crystal; symmetry; system; lab value; theory; result
MnNbVO6; Cm; -; -; r2SCAN+U; "closest V–O contact distance 1.66 Å; closest Nb–O contact distance 1.82 Å; closest Mn–O contact distance 2.07 Å"
La₂OSeF₂ (101̄7); #166; F termination above O; -; r2SCAN; "filled surface-state position with respect to the VB maximum 0.37 eV; directionally averaged tensile surface stress 0.9 N/m"
Mo₅B₆; #65; -; -; r2SCAN; bulk modulus B 324 GPa
Cs₂HgNbCl₆; #12; -; -; r2SCAN+rVV10; "absolute difference between majority- and minority-spin VBM energies 1.37 eV; width of the fully spin-polarized energy window above the CBM 0.42 eV"
CdTe; #164; -; CdTe (zincblende, F-43m): bulk modulus = 42.4 GPa; rev-vdW-DF2; bulk modulus B 20 GPa
Sc₃SbO₇; #20; -; -; r2SCAN; "number of 2p electrons per oxygen atom in filled states 5.0; centroid of the occupied O 2p PDOS (E_VBM = 0) -2.44 eV"
Sr₆AsN; #12; uniaxial [100] strain of -3%; -; CHGNet 0.3.0 (machine-learned potential); minimum optical phonon frequency ω_min at the Γ point (imaginary modes negative) 31.86 1/cm
ScNbGe; #129; -; -; HSE06; calculated Eg 0.0 eV
Ca₂CuFeO₃Se; #129; -; -; r2SCAN; "closest Fe–O contact distance 1.88 Å; closest Ca–O contact distance 2.22 Å; closest Cu–Se contact distance 2.49 Å"
Ca₂RhB₁₀; #55; -; -; r2SCAN; "first-neighbor distance r(B–B) 1.66 Å; closest Rh–B contact distance 2.21 Å; closest Ca–B contact distance 2.93 Å"
rock-salt RbF; #225; -; C44 = 9.1 GPa (rock salt, single crystal); HSE06+D3; "C33 70.6 GPa; C44 9.6 GPa; C66 9.6 GPa"
Fe₄Ni₇Cu; #2; -; -; r2SCAN; "Fe 3d contribution to N(EF) in states per eV per Fe atom 0.66; Ni 3d contribution to N(EF) in states per eV per Ni atom 0.61; Cu 3d contribution to N(EF) in states per eV per Cu atom 0.23"
HfTiSi; #189; -; -; r2SCAN; "Fermi-level DOS including spin-orbit effects 0.43 per eV per atom; SOC-corrected cohesive energy 5.90 eV per atom"
BeTl₂SiTe₄; #42; -; -; r2SCAN; conduction-band effective mass 0.43 m₀
AlPO₄; #82; -; AlPO4 (rhombohedral): refractive index = 1.5247 (single crystal, at 589 nm, in the basal plane, 298 K), refractive index = 1.5116 (single crystal, at 2000 nm, along c, 298 K); r2SCAN; "no 1.445; refractive index for light polarized along the c axis 1.448"
Cu₂PS₄; #121; -; -; r2SCAN; cell volume per atom 19 Å3/atom